With PET-OMat-S (machine-learned potential), we obtain for Cr10 Mo1 W1 [P-1, No. 2] a lowest optical phonon frequency at Γ (imaginary shown as negative) of 148.8 cm-1.

With DFT (r2SCAN), we obtain for C2 Ti3 [P-3m1, No. 164] a lowest optical phonon frequency at Γ (imaginary shown as negative) of 168.9 cm-1.

Calculations on In7N3As3Sb [Imm2] (-1.6% uniaxial strain along [001]) with PET-OMAD-S (machine-learned potential) yield a lowest optical phonon frequency at Γ (imaginary shown as negative) of 29.21 cm-1.

With MACE-MPA-0 (machine-learned potential), we obtain for Ru5 V1 [Cmmm, No. 65] (in the unit cell of VNi5) a lowest optical phonon frequency at Γ (imaginary shown as negative) of 195.9 cm-1.

Calculations on Ga2 Mg3 Rh1 [Immm, No. 71] (uniaxial strain ε = -1% along [100]) with DFT-PBEsol yield a lowest optical phonon frequency at Γ (imaginary shown as negative) of 73.25 cm-1.

With DFT-PBEsol, we obtain for B1 Nb2 [R3m, No. 160] (in the unit cell of Zr2B) a lowest optical phonon frequency at Γ (imaginary shown as negative) of -63.39 cm-1.

Calculations on Al3 Cu2 [P-3m1, No. 164] (uniaxial strain ε = +2% along [11-20]) with hybrid DFT (HSE06) yield a lowest optical phonon frequency at Γ (imaginary shown as negative) of 110.2 cm-1.

Calculations on Br4 Rb2 Se1 [I4/mmm, No. 139] ((110)-plane biaxial strain: +1%) with DFT-PBEsol yield a lowest optical phonon frequency at Γ (imaginary shown as negative) of 26.34 cm-1, an average high-frequency dielectric constant of 3.418 and a long-wavelength index of refraction (isotropic average) of 1.849.